Computed values

SrCa3Co intermetallic in P2_1/m by DFT-r2SCAN → largest magnetic moment from the spin density integrated over an atomic sphere 1.78 μ_B
TiSnTaS6 in P3m1, on the lattice of TiSnTaSe6 by r2SCAN+D3(BJ) → mean distance to the closest neighbouring atom 2.520 angstrom, average nearest-neighbor distance at the 3-coordinate S site 2.521 angstrom
ε-In2S3 by DFT-r2SCAN → static dielectric constant κ 18.8; vs experiment: In2S3 (I41/amd): static permittivity 13.5
Ag6Zn5Sn intermetallic in P2/m by DFT-r2SCAN → average Ag Bader charge -0.25 e, average Zn Bader charge 0.27 e, average Sn Bader charge 0.14 e
Mg3Ag5Sn intermetallic in P6_3/mcm by DFT-r2SCAN → ρλ along the worst axis 18.7 ×10⁻¹⁶ Ω m²
V3MoRh4 intermetallic in Pmma by DFT-r2SCAN → bulk modulus B 235 GPa
4H-SiC, Ga_Si–Be_Si center by DFT-HSE06 (remark: shallow levels aren't counted) → highest stable charge state 0 e, q_min (most negative stable charge) -3 e
LiZnN in F-43m, (311) surface, ending in half a plane of Li over Zn by DFT-r2SCAN → work function φ 3.63 eV
Ba3Rh2In4 intermetallic in C2/m by DFT-r2SCAN → n(Ba 5p) per atom summed over filled states 5.9, EF-referenced center of mass of the occupied Ba 5p partial DOS -13.86 eV, n(Rh 4d) per atom summed over filled states 8.6, EF-referenced center of mass of the occupied Rh 4d partial DOS -1.92 eV, n(In 5s) per atom summed over filled states 1.4, EF-referenced center of mass of the occupied In 5s partial DOS -5.33 eV
Fm-3m Li2S(110) on Pnma GdScO3(001) by r2SCAN+rVV10 with HSE06 band edges (remark: 4f levels left out) → valence band offset ΔEv (positive if lower in GdScO3) 1.21 eV, conduction band offset ΔEc (positive if lower in GdScO3) -0.74 eV
scandium iron carbide ScFeC2 in Amm2 by DFT-r2SCAN → V/N 10.6 Å3/atom
C11H21N3 in Cc by r2SCAN+rVV10 → hole effective mass along the b axis 14 m₀, m* of holes at 9° from the c-axis 16 m₀
CrSO4·5H2O in P-1 by r2SCAN+U+rVV10 and HSE06 → static dielectric constant κ 5.8
La3ONS2 in C2/m, F_O, growth conditions giving the lowest defect formation energy by r2SCAN with HSE06 band edges (remark: further charges may be stable) → defect formation energy at the valence band maximum (q = +1) -2.52 eV
VP2O7 in Fdd2, at 600 K by r2SCAN+U → phonon thermal conductivity in the a direction inside one 100 nm grain 1.6 W/(m·K), κL along b in a single 100 nm grain 1.9 W/(m·K), lattice thermal conductivity along the c axis within a single 100 nm grain 1.8 W/(m·K)
Y4GeTe4 in C2/m, for T = 300 K by r2SCAN+rVV10 → phonon thermal conductivity in the a direction inside one 100 nm grain 2.1 W/(m·K), κL along b in a single 100 nm grain 4.0 W/(m·K), lattice thermal conductivity along the c axis within a single 100 nm grain 2.1 W/(m·K)
2H-ZnSe, Tb_Zn by r2SCAN with HSE06 band edges (remark: 4f levels left out) → (+1/0) defect level above the top of the valence band 2.43 eV, donor ionization energy (+1/0) 0.02 eV
gadolinium copper oxide Gd3CuO6 in Cmmm by r2SCAN+U → bulk modulus K 150 GPa
sodium zirconium selenide Na2ZrSe3 in C2/m by r2SCAN + SOC → r2SCAN band gap with spin-orbit coupling 1.57 eV
InGa7Bi8 intermetallic in F-43m by r2SCAN+rVV10 → heat of formation 0.01 eV per atom
CH4O2N2 in P2_12_12_1 by r2SCAN+D4 → heat of formation -0.62 eV per atom
PuIn2 intermetallic in Cmmm by PET-OMat-S (machine-learned potential) (remark: not the ground state) → Hill-averaged shear modulus GH 24.47 GPa, aggregate Young's modulus Y (VRH) 62.49 GPa, maximum zone-centre vibrational frequency of the computational cell 141.2 cm^-1, ν (Hill average) 0.277, polycrystalline longitudinal elastic wave velocity vl 2.782 km/s, transverse elastic wave velocity in the polycrystal 1.545 km/s
ZrPd7 intermetallic in Fm-3m, under an applied pressure of 3 GPa by optPBE-vdW → V/N 15.7 Å3/atom
Mg2GaO2(BO3) in Pbam, at 300 K by DFT-r2SCAN → median heat-carrier MFP 35 nm, median phonon group velocity (heat-carrying modes) 4.3 km/s, median heat-carrier lifetime 8.0 ps
thorianite (ThO2), for T = 600 K by DFT-r2SCAN → 50% thermal conductivity accumulation frequency at 100 nm grain size 121 cm^-1, 90% thermal conductivity accumulation frequency at 100 nm grain size 361 cm^-1
GaTi2V2Se8 in Imm2 by DFT-r2SCAN → average Ga Bader charge 1.08 e, average Ti Bader charge 1.69 e, average V Bader charge 1.35 e, average Se Bader charge -0.89 e
LuNpO4 in R-3m by DFT-r2SCAN → absolute value of the spin moment μS at the Np site (SOC included) 1.70 μ_B, net spin moment with SOC 1.90 μB per formula unit
LaInGeS4 in P21, electrons by HSE06 + SOC → Seebeck coefficient (1e+18 cm⁻³ doping, 600 K) -642 μV K⁻¹, Seebeck coefficient (1e+19 cm⁻³ doping, 600 K) -444 μV K⁻¹, Seebeck coefficient (1e+20 cm⁻³ doping, 600 K) -250 μV K⁻¹, Seebeck coefficient (1e+21 cm⁻³ doping, 600 K) -73 μV K⁻¹
copper tin tungsten selenide Cu6SnWSe8 in F-43m, F_Se, Wyckoff site 16e at 0.38, 0.38, 0.38, growth conditions giving the lowest defect formation energy by r2SCAN with HSE06 band edges → defect formation energy at the valence band maximum (q = +1) 0.51 eV, defect formation energy at the valence band maximum (q = 0) 1.54 eV, defect formation energy at the valence band maximum (q = -1) 2.61 eV
KAlGe3O8 in Cm by DFT-r2SCAN → energy above the convex hull 0.0 meV/atom, cohesive energy of the solid 5.17 eV per atom, theoretical density 5.05 g/cc; vs experiment: KAlGe3O8 (paracelsian type, Pnma): density 3.34 g/cm³
LiPd2In intermetallic in Fm-3m by HISS → lowest q = 0 optical phonon frequency ν_opt (minus sign if imaginary) 118.3 cm^-1
AuAsSe in Pca2_1 by r2SCAN+rVV10 and r2SCAN → highest electromechanical coupling k² in the thickness-shear mode 0.4 %, highest transverse thin-film piezoelectric coefficient e31,f 0.15 C m⁻², max. energy harvesting FoM 0.12 GPa